ZnHfF6 [Fm-3m, no. 225] was studied in r2SCAN meta-GGA, where its K/μ equals 2.69, its longitudinal acoustic velocity equals 5.47 km s⁻¹, its S-wave velocity V_S equals 2.73 km s⁻¹, its average acoustic velocity equals 3.06 km s⁻¹, its Debye temperature θ_D equals 361 K and its κ_min equals 0.95 W/mK. Within r2SCAN meta-GGA, Ca3AuIn3Si2 [P-62m, no. 189] is found to have a ħω_p (intraband, unscreened) of 2.59 eV, a minimum unscreened plasma energy over polarizations of 2.54 eV, a lowest bulk plasmon energy of 12.45 eV, a solar absorptivity of the opaque material of 44 %, a T_vis of a 10 nm film of 14 % and a bandwidth of hyperbolic dispersion of 0.00 eV. Within r2SCAN meta-GGA, AlCrRhO6 [P4_2nm, no. 102] is found to have a first moment of the normalized aluminum partial phonon density of states of 386 cm⁻¹, a first moment of the normalized chromium partial phonon density of states of 285 cm⁻¹, a first moment of the normalized rhodium partial phonon density of states of 265 cm⁻¹ and a first moment of the normalized oxygen partial phonon density of states of 485 cm⁻¹. A Mg substitutional on Na in KNa2O(OH) [I4mm, no. 107] was studied in r²SCAN with HSE06 band edges, where its (+/0) level relative to the valence band maximum equals 3.80 eV and its donor ionization energy (+/0) equals 0.04 eV. The (110) surface of skutterudite RhAs3 (slab: large) was studied in RPBE, where its ΔE_ads(CH3) at the RPBE level equals 0.57 eV. Within r2SCAN meta-GGA, La3Rh2Au2Ge4 [Immm, no. 71] is found to have a number of electrons in occupied 5d states per La atom of 2.1, a mean energy of the filled lanthanum 5d states measured from the Fermi level of -2.55 eV, a number of electrons in occupied 4f states per La atom of 0.2, a mean energy of the filled lanthanum 4f states measured from the Fermi level of -2.03 eV, a number of electrons in occupied 4d states per Rh atom of 8.3 and a mean energy of the filled rhodium 4d states measured from the Fermi level of -2.95 eV. PrIr2Ge2 [P4/nmm, no. 129] was studied in r2SCAN meta-GGA, where its Pr RMS displacement per axis at 298 K equals 0.080 Å, its Ir RMS displacement per axis at 298 K equals 0.072 Å and its Ge RMS displacement per axis at 298 K equals 0.075 Å. A Fe substitutional on Sc in CaAgScS3 [P2_1/m, no. 11] (in the growth that favours it most) was studied in r²SCAN with HSE06 band edges, where its formation energy at the VBM for charge state +1 equals 1.01 eV, its formation energy at the VBM for charge state 0 equals 0.59 eV, its formation energy at the VBM for charge state -1 equals 1.14 eV, its formation energy at the VBM for charge state -2 equals 2.64 eV and its formation energy at the VBM for charge state -3 equals 4.69 eV.